At the r²SCAN shifted to the HSE06 gap level, CsAu(NH3) (C2/c) shows a calculated onset above band gap of 0.40 eV, an onset of direct absorption at 10 per μm of 1.89 eV, a direct absorption at 589 nm of 17 per μm and an efficiency of an ideal solar cell 0.5 μm thick by direct absorption of 23.8 %.

At the HSE06 level, LaYAl2O6 (P4/mmm) (2 + 2 superlattice) shows a volume of 10.4 Å³/atom.

According to HSE06, an interstitial Cu atom (Cu_i) in amorphous Ge–O (33.3 at.% Ge and 66.7 at.% O) (remark: this method missed its lab check; a learned potential made the glass) has a standard deviation over sites of the vertical level above valence band (charge +2 to +1) of 0.51 eV, a standard deviation over sites of the vertical level above valence band (charge 0 to -1) of 0.29 eV and a standard deviation over sites of the vertical level above valence band (charge -1 to 0) of 0.34 eV.

According to r²SCAN+rVV10, C13H22O (P21) has a volume of 7.7 Å³/atom.

According to r2SCAN, P-site Se (Se_P) (next to 3 Hf and 3 Zr) in ordered Hf0.25Zr0.75Sb0.5P0.5 (P3m1, trigonal) (substituted fraction x = 1/8) has a lattice constant a of 3.854 Å, a lattice constant c of 13.22 Å, a mean distance from the doped site to its 6 nearest neighbours of 2.700 Å and a change in volume per atom of 0.688 %.

At the r2SCAN level, Hf2N (P42/mnm) shows a density of states within about 0.2 eV of the Fermi level of 0.393 states/eV per atom.

At the r2SCAN level, HfZrGa (Fmmm, orthorhombic) shows an elastic constant (C44) of 48.4 GPa, an elastic constant (C55) of 93.7 GPa and an elastic constant (C66) of 86.9 GPa.

According to r2SCAN, LaRhPtAl2 (P4/nmm) has an electrons per atom (filled shells, Pt 5d) of 9.0, a band centre from the Fermi level (filled shells, Pt 5d) of -3.80 eV, an electrons per atom (filled shells, Al 3p) of 2.0 and a band centre from the Fermi level (filled shells, Al 3p) of -3.10 eV.

At the r2SCAN level, Hf3Ti2Sb3 (P63/mcm, hexagonal) shows a quadrupole coupling size (Ti) of 18.8 MHz, a highest NQR line (Ti) of 4.03 MHz, a field gradient Vzz (Sb) of 11.3 ×10²¹ V/m², a field gradient's asymmetry (Sb) of 0.83, a quadrupole coupling size (Sb) of 148 MHz and a highest NQR line (Sb) of 40.2 MHz.

At the r²SCAN+rVV10 level, Ag5Cl7 (P-1, triclinic) shows a states at the Fermi level of 0.31 per eV per atom.

According to r2SCAN, CsCF5 (Amm2, orthorhombic) has a mean electron mass of 0.61 m_e.

According to r2SCAN, amorphous Fe48B34Co18 (remark: a learned potential made the glass) has a density of 7.291 g/cm³, a mean coordination of 11.865, a mean bond length of 2.373 Å and a formation energy of -0.034 eV/atom.